{"formula": "amorphous Si38Al33Hf29 oxide", "xc": "r2SCAN+rVV10", "remark": "a learned potential made the glass", "harmonic specific heat at 100 K [kJ/(kg K)]": 0.166, "harmonic specific heat at 150 K [kJ/(kg K)]": 0.262, "harmonic specific heat at 200 K [kJ/(kg K)]": 0.342, "harmonic specific heat at 250 K [kJ/(kg K)]": 0.408, "harmonic specific heat at 300 K [kJ/(kg K)]": 0.460, "harmonic specific heat at 400 K [kJ/(kg K)]": 0.534}
{"formula": "a-Si0.75B0.25O0.495N0.92", "xc": "r2SCAN+rVV10", "remark": "a learned potential made the glass", "harmonic specific heat at 500 K [kJ/(kg K)]": 1.01, "harmonic specific heat at 600 K [kJ/(kg K)]": 1.09}
{"formula": "Co62Si12B26 metallic glass (at.%)", "xc": "r2SCAN", "remark": "a learned potential made the glass", "harmonic specific heat at 100 K [kJ/(kg K)]": 0.219, "harmonic specific heat at 150 K [kJ/(kg K)]": 0.329, "harmonic specific heat at 200 K [kJ/(kg K)]": 0.401, "harmonic specific heat at 250 K [kJ/(kg K)]": 0.449, "harmonic specific heat at 300 K [kJ/(kg K)]": 0.481, "harmonic specific heat at 400 K [kJ/(kg K)]": 0.520}
{"formula": "a-Si0.81Zr0.19O0.528N0.981", "xc": "r2SCAN+rVV10", "remark": "a learned potential made the glass", "harmonic specific heat at 100 K [kJ/(kg K)]": 0.180, "harmonic specific heat at 150 K [kJ/(kg K)]": 0.308, "harmonic specific heat at 200 K [kJ/(kg K)]": 0.421, "harmonic specific heat at 250 K [kJ/(kg K)]": 0.518, "harmonic specific heat at 300 K [kJ/(kg K)]": 0.598, "harmonic specific heat at 400 K [kJ/(kg K)]": 0.718}
{"formula": "a-Ge8Si34Se58 (at.%)", "xc": "r2SCAN+rVV10", "remark": "a learned potential made the glass", "harmonic specific heat at 500 K [kJ/(kg K)]": 0.390, "harmonic specific heat at 600 K [kJ/(kg K)]": 0.395}
{"formula": "amorphous Hf31Ti27Zr27Y15 oxide", "xc": "r2SCAN+rVV10", "remark": "a learned potential made the glass", "harmonic specific heat at 100 K [kJ/(kg K)]": 0.159, "harmonic specific heat at 150 K [kJ/(kg K)]": 0.245, "harmonic specific heat at 200 K [kJ/(kg K)]": 0.314, "harmonic specific heat at 250 K [kJ/(kg K)]": 0.364, "harmonic specific heat at 300 K [kJ/(kg K)]": 0.401, "harmonic specific heat at 400 K [kJ/(kg K)]": 0.448}
{"formula": "amorphous La53Al29Sr18 oxide", "xc": "r2SCAN+rVV10", "remark": "a learned potential made the glass", "harmonic specific heat at 100 K [kJ/(kg K)]": 0.195, "harmonic specific heat at 150 K [kJ/(kg K)]": 0.274, "harmonic specific heat at 200 K [kJ/(kg K)]": 0.330, "harmonic specific heat at 250 K [kJ/(kg K)]": 0.370, "harmonic specific heat at 300 K [kJ/(kg K)]": 0.399, "harmonic specific heat at 400 K [kJ/(kg K)]": 0.436}
{"formula": "a-B0.37Si0.32Y0.31O0.664N0.664", "xc": "r2SCAN+rVV10", "remark": "a learned potential made the glass", "harmonic specific heat at 100 K [kJ/(kg K)]": 0.211, "harmonic specific heat at 150 K [kJ/(kg K)]": 0.329, "harmonic specific heat at 200 K [kJ/(kg K)]": 0.428, "harmonic specific heat at 250 K [kJ/(kg K)]": 0.511, "harmonic specific heat at 300 K [kJ/(kg K)]": 0.580, "harmonic specific heat at 400 K [kJ/(kg K)]": 0.684}
{"formula": "amorphous In37Hf25Ga20Zn18 oxide", "xc": "r2SCAN+rVV10", "remark": "a learned potential made the glass", "harmonic specific heat at 100 K [kJ/(kg K)]": 0.161, "harmonic specific heat at 150 K [kJ/(kg K)]": 0.233, "harmonic specific heat at 200 K [kJ/(kg K)]": 0.288, "harmonic specific heat at 250 K [kJ/(kg K)]": 0.329, "harmonic specific heat at 300 K [kJ/(kg K)]": 0.358, "harmonic specific heat at 400 K [kJ/(kg K)]": 0.395}
{"formula": "a-Ge12Si8Te80 (at.%)", "xc": "r2SCAN+rVV10", "remark": "a learned potential made the glass", "harmonic specific heat at 500 K [kJ/(kg K)]": 0.218, "harmonic specific heat at 600 K [kJ/(kg K)]": 0.219}
{"formula": "a-Ga9Se82S9 (at.%)", "xc": "r2SCAN+rVV10", "remark": "a learned potential made the glass", "harmonic specific heat at 100 K [kJ/(kg K)]": 0.235, "harmonic specific heat at 150 K [kJ/(kg K)]": 0.278, "harmonic specific heat at 200 K [kJ/(kg K)]": 0.300, "harmonic specific heat at 250 K [kJ/(kg K)]": 0.312, "harmonic specific heat at 300 K [kJ/(kg K)]": 0.319, "harmonic specific heat at 400 K [kJ/(kg K)]": 0.327}
{"formula": "amorphous Si50H40N10 at 1.798 g/cm³", "xc": "r2SCAN+rVV10", "remark": "a learned potential made the glass; the alloy has partly unmixed", "harmonic specific heat at 500 K [kJ/(kg K)]": 1.16, "harmonic specific heat at 600 K [kJ/(kg K)]": 1.23}
{"formula": "a-(Ga2O3)0.74(Al2O3)0.26", "xc": "r2SCAN+rVV10", "remark": "a learned potential made the glass", "harmonic specific heat at 100 K [kJ/(kg K)]": 0.200, "harmonic specific heat at 150 K [kJ/(kg K)]": 0.314, "harmonic specific heat at 200 K [kJ/(kg K)]": 0.408, "harmonic specific heat at 250 K [kJ/(kg K)]": 0.482, "harmonic specific heat at 300 K [kJ/(kg K)]": 0.538, "harmonic specific heat at 400 K [kJ/(kg K)]": 0.612}
{"formula": "a-(SnO2)0.452(In2O3)0.19(SiO2)0.357", "xc": "r2SCAN+rVV10", "remark": "a learned potential made the glass", "harmonic specific heat at 500 K [kJ/(kg K)]": 0.509, "harmonic specific heat at 600 K [kJ/(kg K)]": 0.531}
{"formula": "a-Si0.72Ca0.17Y0.11O0.562N0.809", "xc": "r2SCAN+rVV10", "remark": "a learned potential made the glass", "harmonic specific heat at 500 K [kJ/(kg K)]": 0.833, "harmonic specific heat at 600 K [kJ/(kg K)]": 0.884}
{"formula": "a-Sb37Te55Se8 (at.%)", "xc": "r2SCAN+rVV10", "remark": "a learned potential made the glass", "harmonic specific heat at 100 K [kJ/(kg K)]": 0.173, "harmonic specific heat at 150 K [kJ/(kg K)]": 0.189, "harmonic specific heat at 200 K [kJ/(kg K)]": 0.196, "harmonic specific heat at 250 K [kJ/(kg K)]": 0.199, "harmonic specific heat at 300 K [kJ/(kg K)]": 0.201, "harmonic specific heat at 400 K [kJ/(kg K)]": 0.203}